Ba4Rh3C5 in C2/m; r²SCAN; total magnetization: 0.00 μB per formula unit